formula	space group	theory	result
monoclinic AgHgOBr	P2₁/c	r²SCAN+rVV10	unit cell volume 334.2 Å³; number of formula units Z 4; volume per atom 20.89 Å³
γ-TiAl	-	revTPSS	unit cell volume (Z = 1) 31.78 Å³
NbMo5	Cmmm	r²SCAN	unit-cell volume 191.7 Å³; number of formula units Z 2
InB5N5P	P3m1	r²SCAN+D3(BJ)	unit-cell volume 126.6 Å³; number of atoms in the cell 12; volume per atom 10.55 Å³
tetragonal intermetallic MoCo₂NiAl₂	I4mm	EAM (force field)	cell volume 331.1 Å³; number of atoms in the cell 24; volume per atom 13.80 Å³
monoclinic Cd₃SSeTe	Cm	vdW-DF-cx	conventional cell volume (Z = 2) 352.7 Å³; volume per atom 29.39 Å³
MnCoRh2	Fm-3m	r²SCAN	volume of the conventional unit cell 214.4 Å³; number of atoms in the cell 16; volume per atom 13.40 Å³
TaCu	P4/mmm	r²SCAN	unit-cell volume (Z = 1) 29.77 Å³
monoclinic BeSO₄	Cc	PBE0	cell volume (Z = 4) 293.8 Å³
monoclinic rubidium potassium protactinium iodide (RbK₂PaI₈)	P2/m	r²SCAN+rVV10	conventional cell volume 559.4 Å³; number of atoms in the cell 12
rhombohedral lithium iron fluoride (LiFeF₆)	R3̄	MS1	cell volume (hexagonal axes, Z = 3) 322.4 Å³; volume per atom 13.43 Å³
pyrite PdSe₂	-	PET-MAD-S 1.6 (machine-learned potential)	cell volume V (12 atoms) 245.8 Å³; volume per atom 20.48 Å³
trigonal AlPSiSe	P3m1	MACE-MPA-0+D3(BJ) (machine-learned potential)	cell volume V 84.34 Å³; number of atoms in the cell 4
cubic sodium thallium chloride (NaTlCl₃)	Fm3̄m	rSCAN	cell volume V 1346 Å³; number of atoms in the cell 40
orthorhombic calcium copper oxide (CaCu₃O₄)	Cmmm	r²SCAN	volume of the conventional unit cell 192.0 Å³; number of atoms in the cell 16; volume per atom 12.00 Å³
tetragonal silver indium vanadium oxide (AgInV₂O₆)	P4/mmm	PET-OMat-S (machine-learned potential)	unit cell volume 114.9 Å³; number of formula units Z 1